Pt₃Te₅Se (space group #146) was studied in HSE06+D3(BJ), where its density of states within about 0.4 eV of the Fermi level equals 0.296 states/eV per atom and its energy of mixing from PtSe2 and PtTe2 in the P-3m1 structure equals 11.25 meV/atom.